* Cu3P8Zr4 in No. 115: DFT (r2SCAN) unit cell volume 235.5 Å³, number of formula units Z 1
* Pb2Se2SnTe in No. 164: r2SCAN+SOC unit cell volume 181.5 Å³, number of formula units Z 1, volume per atom 30.25 Å³
* NiPt5Ag2 in I4/mmm: DFT (r2SCAN) unit cell volume (Z = 2) 244.0 Å³
* O8PbZn7 in No. 156: PET-OMAD-S (machine-learned potential) unit cell volume (16 atoms) 202.8 Å³, volume per atom 12.67 Å³